Computed values

[DFT-r2SCAN] TiAg2Au (space group Fmmm) (remark: doubtful: the cell and its end members may not have kept one structure): energy of mixing from TiAu3 and TiAg3 in the I4/mmm structure = -34.38 meV/atom